Calculated properties

r²SCAN+rVV10 predicts that C₁₀H₁₀BaO₈S₂ (space group C2/c) has a calculated volume deformation potential of the minimum direct band gap of 0.79 eV and an incompressibility K of 20.3 GPa.
r²SCAN+U predicts that AgFeF5 (space group C2/c) has a calculated volume deformation potential of the minimum direct band gap of 0.95 eV, a volume dependence of the magnetic moment, ∂ln m/∂ln V of -0.05 and an incompressibility K of 28.4 GPa.
r²SCAN gives CsNa₂Li₄B₇O₁₄ (space group P-1) a calculated volume deformation potential of the minimum direct band gap of -3.53 eV and an incompressibility K of 55.5 GPa.
r²SCAN+U predicts that A-site-ordered perovskite LuCu₃Fe₄O₁₂ has a calculated volume deformation potential of the minimum direct band gap of 1.74 eV, a volume dependence of the magnetic moment, ∂ln m/∂ln V of 0.14 and an incompressibility K of 213 GPa.
r²SCAN+rVV10 predicts that CsDyCdSe3 (space group Cmcm) (remark: 4f levels left out) has a calculated volume deformation potential of the minimum direct band gap of -1.09 eV and an incompressibility K of 26.2 GPa.
r²SCAN predicts that BaZnOSe (space group Cmcm) has a calculated volume deformation potential of the minimum direct band gap of -2.83 eV and an incompressibility K of 58.3 GPa.
r²SCAN+U gives CaLaCrWO6 (space group Pc) a calculated volume deformation potential of the minimum direct band gap of 1.02 eV, a volume dependence of the magnetic moment, ∂ln m/∂ln V of 0.34 and an incompressibility K of 187 GPa.
r²SCAN+U gives YMnW₂O₈ (space group P1) a calculated volume deformation potential of the minimum direct band gap of 1.13 eV, a volume dependence of the magnetic moment, ∂ln m/∂ln V of 0.05 and an incompressibility K of 87.8 GPa.
r²SCAN predicts that Y₄N₂Te₂S (space group C2/m) has a calculated volume deformation potential of the minimum direct band gap of 0.34 eV and an incompressibility K of 53.7 GPa.
r²SCAN predicts that Ta₂O₃(SeO₃)₂ (space group P2₁/c) has a calculated volume deformation potential of the minimum direct band gap of -3.37 eV and an incompressibility K of 65.1 GPa.
r²SCAN+rVV10 predicts that CdGa₂Te₂Se₂ (space group C2) has a calculated volume deformation potential of the minimum direct band gap of -2.18 eV and an incompressibility K of 37.2 GPa.
r²SCAN+rVV10 predicts that Bi3InSe6 (space group Cmc21) has a calculated volume deformation potential of the minimum direct band gap of 0.18 eV and an incompressibility K of 50.0 GPa.
r²SCAN+rVV10 predicts that SrMg2Bi2 (space group P-3m1) has a calculated volume deformation potential of the minimum direct band gap of -4.36 eV and an incompressibility K of 38.2 GPa.
r²SCAN+rVV10 predicts that Ag₂AsPS₄ (space group P1) has a calculated volume deformation potential of the minimum direct band gap of 1.36 eV and an incompressibility K of 20.6 GPa.